Computed values

When Sr<sub>2</sub>InNbO<sub>6</sub> (I4/m) is calculated with DFT (r2SCAN), the mass density is 5.92 g cm⁻³ and the cohesive energy is 5.84 eV per atom.

When BSiAsN<sub>4</sub> (R3) is calculated with hybrid DFT (HSE06), the mass density is 3.143 g cm⁻³, the average nearest-neighbor distance is 1.523 Å, the a-axis lattice constant is 4.689 Å, the unit-cell parameter c is 14.14 Å and the average nearest-neighbor distance at the 4-coordinate As site is 1.769 Å.

When AgMg2InSe4 (Pmn21) is calculated with DFT (r2SCAN), the mass density is 4.48 g cm⁻³, the energy relative to competing phases is 7 meV per atom and the cohesive energy is 3.35 eV per atom.

When NiPd2O3 (P42/mmc) is calculated with r2SCAN+U, the mass density is 7.35 g cm⁻³, the energy relative to competing phases is 86 meV per atom and the D(E<sub>F</sub>) is 0.09 per eV per atom.

We ran DFT (r2SCAN) on Ca2Y2O5 (C2/m) and found that its mass density is 4.05 g cm⁻³ and its cohesive energy is 6.40 eV per atom.

We ran r2SCAN+rVV10 on YTiSiTaO<sub>x</sub> glass (Y:Ti:Si:Ta = 33:28:20:19) (remark: a learned potential made the glass) and found that its ρ is 5.022 g cm⁻³, its E is 96.740 GPa, its average number of nearest neighbors per cation is 5.673, its average bond length d<sub>avg</sub> is 2.053 Å and its formation energy is -3.371 eV per atom.

We ran DFT (r2SCAN) on K<sub>3</sub>W<sub>3</sub>O<sub>10</sub> (Cmcm) and found that its mass density is 6.35 g cm⁻³, its energy relative to competing phases is 13 meV per atom, its cohesive energy is 5.79 eV per atom and its D(E<sub>F</sub>) is 0.07 per eV per atom.

When silicon aluminum oxide glass (Al/(Si+Al) = 0.12) is calculated with r2SCAN+rVV10 (remark: a learned potential made the glass), the ρ is 2.305 g cm⁻³, the E is 73.013 GPa, the average number of nearest neighbors per cation is 4.005, the average bond length d<sub>avg</sub> is 1.634 Å and the formation energy is -2.983 eV per atom.

When Ti<sub>2</sub>NbAu (P4/mmm) is calculated with DFT (r2SCAN), the mass density is 9.422 g cm⁻³, the average nearest-neighbor distance is 2.792 Å, the a-axis lattice constant is 3.270 Å, the unit-cell parameter c is 6.356 Å and the average nearest-neighbor distance at the 14-coordinate Ti site is 2.992 Å.

We ran r2SCAN+rVV10 on Ba4AsBr5 (Immm) and found that its mass density is 4.29 g cm⁻³, its energy relative to competing phases is 50 meV per atom and its cohesive energy is 4.18 eV per atom.

When As–Te–Se glass (14 at.% As, 27 at.% Te and 59 at.% Se) is calculated with r2SCAN+rVV10 (remark: a learned potential made the glass), the ρ is 4.79 g cm⁻³.

When Cr<sub>2</sub>SnTe<sub>5</sub> (P2<sub>1</sub>/m) is calculated with r2SCAN+rVV10, the mass density is 6.17 g cm⁻³, the energy relative to competing phases is 48 meV per atom, the cohesive energy is 3.25 eV per atom and the D(E<sub>F</sub>) is 0.19 per eV per atom.